Fe6NiPt5 in Immm, No. 71 | r²SCAN | site-projected magnetic moment of Ni 0.84 μ_B
Ba4Nb3O10 in I4/mmm, No. 139 | r²SCAN | dν/dP of the highest-wavenumber mode 4.9 cm-1/GPa | mode Grüneisen parameter γ(ω_max) 1.33 | lowest mode gamma of vibrations at 50 cm-1 or higher 0.2 | bulk modulus B 149 GPa
Ca2Co3RuGa3Ge in Pmm2, No. 25, double counting: fixed, bands: r2scan, kelvin: 600 | r²SCAN+DMFT at 600 K with a fixed double counting | proportion of states on the magnetic ions at the poorer edge of the DMFT band gap, defined as 0 if the gap is absent or set by a broad band 0.00 %
Mg2RhZn in Cmcm | r²SCAN | 450 nm reflectance 48 % | 550 nm reflectance 54 % | 633 nm reflectance 53 % | 650 nm reflectance 53 %